Within r²SCAN, UNTe in P4/nmm, No. 129 is found to have a unit cell volume of 131.3 Å³, a number of atoms in the cell of 6 and a volume per atom of 21.89 Å³. AlOsNCl6 in Pc, No. 7 was studied in r2SCAN+rVV10, where its volume of the conventional unit cell (18 atoms) equals 487.8 Å³. Within PET-MAD-S 1.6 (machine-learned potential), HfZrTiN3 in P3m1, No. 156 is found to have a unit cell volume of 66.86 Å³ and a number of atoms in the cell of 6. Within r²SCAN, Ba4SbTe2Br in I4/mmm, No. 139 is found to have a unit cell volume of 693.2 Å³, a number of atoms in the cell of 16 and a volume per atom of 43.33 Å³. Within EAM (force field), TiFe2Al5 in I4/mmm, No. 139 is found to have a conventional cell volume of 252.2 Å³ and a number of atoms in the cell of 16. Within r2SCAN+D4, SbF3 in P4_2/mnm, No. 136 is found to have a volume of the conventional unit cell (16 atoms) of 264.0 Å³. Within rVV10, Ni2TeSe3 in R-3m, No. 166 is found to have a unit cell volume (hexagonal axes) of 763.1 Å³, a number of formula units Z of 6 and a volume per atom of 21.20 Å³. Within PBE, TiC in P6_3/mmc, No. 194 is found to have a unit-cell volume (4 atoms) of 48.56 Å³ and a volume per atom of 12.14 Å³. Within PBEsol, Cd2Mg5Hg3S8TeSe in Pm, No. 6 is found to have a volume of the unit cell of 501.3 Å³ and a number of formula units Z of 1. Ba2H2O2ClBr in P3m1, No. 156 was studied in HSE06, where its cell volume V (Z = 1) equals 184.6 Å³. CaCuCoF7 in Imma, No. 74 was studied in r2SCAN+U, where its unit cell volume equals 518.4 Å³, its number of atoms in the cell equals 40 and its volume per atom equals 12.96 Å³. Within r2SCAN+rVV10, CdTe2 in Pnnm, No. 58 is found to have a volume of the conventional unit cell of 190.9 Å³, a number of formula units Z of 2 and a volume per atom of 31.81 Å³. TaNbVN3 in Amm2, No. 38 was studied in PBEsol, where its unit cell volume (12 atoms) equals 119.4 Å³ and its volume per atom equals 9.948 Å³. Within PET-MAD-S 1.6 (machine-learned potential), ZnCd3SeTe3 in Pmm2 is found to have a volume of the unit cell of 254.3 Å³ and a number of formula units Z of 1. Ga2SSe2 in I4_1md, No. 109 was studied in r²SCAN, where its volume of the unit cell equals 552.2 Å³ and its number of atoms in the cell equals 20. Co3In2S2 in R-3m, No. 166 was studied in BLYP, where its unit cell volume (hexagonal axes) equals 364.2 Å³ and its number of formula units Z equals 3. Within PBEsol, Li2HfZnIn2 in I4mm is found to have a conventional cell volume (Z = 4) of 420.4 Å³. Within r²SCAN, Mn2SiSe4 in Cmmm, No. 65 is found to have a unit-cell volume (Z = 2) of 300.8 Å³. Within r²SCAN, MgRhIrGe in F-43m, No. 216 is found to have a cell volume of 223.5 Å³, a number of atoms in the cell of 16 and a volume per atom of 13.97 Å³. Bi2SeSCl2 in Pmc2_1, No. 26 was studied in MACE-MPA-0+D3(BJ) (machine-learned potential) (remark: doubtful: it relaxed to a cell whose proportions differ from the given one's by over 8%), where its cell volume V equals 327.8 Å³ and its number of atoms in the cell equals 12. SnPtS2Se2 in P-6m2, No. 187 was studied in optB86b-vdW, where its cell volume equals 130.0 Å³ and its number of atoms in the cell equals 6. Zr3TiV6Ir2 in R3m, No. 160 was studied in PBEsol, where its cell volume V (hexagonal axes) equals 565.8 Å³ and its number of formula units Z equals 3. Within GFN1-xTB (tight binding), ZrWS3Se in Pm (remark: doubtful: it relaxed to a cell whose proportions differ from the given one's by over 8%) is found to have a unit-cell volume (Z = 1) of 118.6 Å³ and a volume per atom of 19.77 Å³. Bi3InS6 in R3m, No. 160 was studied in rev-vdW-DF2, where its unit cell volume (hexagonal axes, Z = 3) equals 756.9 Å³ and its volume per atom equals 25.23 Å³.